First-principles data

[r²SCAN] CoSb3(PO4)6 (P1, No. 1), Sb-121 Mossbauer data: mean isomer shift against InSb = 9.79 mm/s
[r2SCAN+rVV10] RbMgCd3Sb3 (Pmm2, No. 25), Sb-121 Mossbauer data: mean isomer shift against InSb = 0.12 mm/s
[r2SCAN+rVV10] ordered Sb2Te1.5Se1.5 (Cm, No. 8), Sb-121 Mossbauer data: mean isomer shift against InSb = -6.67 mm/s
[r²SCAN] ScNbCo2Sb2 (Pmn2_1, No. 31), Sb-121 Mossbauer data: mean isomer shift against InSb = 2.84 mm/s
[r²SCAN] Sr2RhCu3Sb4 (P-4m2, No. 115), Sb-121 Mossbauer data: mean isomer shift against InSb = 0.28 mm/s
[r2SCAN+rVV10] LaAuSb2 (I4/mmm, No. 139), Sb-121 Mossbauer data: mean isomer shift against InSb = -0.37 mm/s
[r2SCAN+rVV10] La4GeSb2Te (P2/m), 121Sb Mössbauer spectrum: mean isomer shift against InSb = 1.01 mm/s
[r²SCAN] Y2Ni4GeSb3 (P-4m2, No. 115), Sb-121 Mossbauer data: mean isomer shift against InSb = 2.20 mm/s